Computed values

Compound; Symmetry; Theory; DOS at EF [per eV per atom]
Ba2SrBiO6; P2_1/c, No. 14; r2SCAN meta-GGA; 0.43
LaNiZn2Ga; Imm2, No. 44; r2SCAN meta-GGA; 0.79